First-principles data

* ordered Zr0.5Ti0.5As [P63mc, #186]: r2SCAN meta-GGA interband part of Im ε(ω) at a photon energy of 3 eV 13, interband part of Im ε(ω) at a photon energy of 5 eV 9.1
* BaLaIrO6 [P312]: r2SCAN meta-GGA mean atoms-in-molecules (AIM) basin volume for Ba 26.7 Å³, mean atoms-in-molecules (AIM) basin volume for La 19.8 Å³, mean atoms-in-molecules (AIM) basin volume for Ir 10.2 Å³, mean atoms-in-molecules (AIM) basin volume for O 16.6 Å³
* GaAlN2 [Pmc21], neutral Al vacancy, Al-rich: r2SCAN meta-GGA ΔEf without atomic relaxation 10.17 eV, change in net magnetic moment 3 Bohr magnetons
* RbSmSe2 [R-3m, #166]: r2SCAN+rVV10 electric field gradient Vzz at Rb -4.83 ×10²¹ V/m², EFG asymmetry parameter η at the Rb site 0.00, magnitude of the Rb quadrupole coupling constant 15.6 MHz, highest NQR transition frequency for Rb 7.80 MHz, electric field gradient Vzz at Se 0.028 ×10²¹ V/m², EFG asymmetry parameter η at the Se site 0.00
* Ag3BiS3 [P21/c, #14]: r2SCAN meta-GGA volume per atom 22.4 Å³ per atom
* C4H5F2NO2 [P21/c, #14]: r2SCAN+SOC valence-band spin-splitting energy 0.00 meV, linear-in-k valence-band spin-splitting parameter 0.00 eV Å, spin splitting of the conduction band 0.00 meV, conduction-band spin-splitting constant α 0.00 eV Å
* Rb2KUBr8 [P2/m]: HSE06 hybrid DFT calculated direct gap Eg^dir 1.27 eV
* Pb2Mn(BO3)2 [C2/m, #12]: r2SCAN+U abs(m_spin) on Mn (SOC) 4.25 Bohr magnetons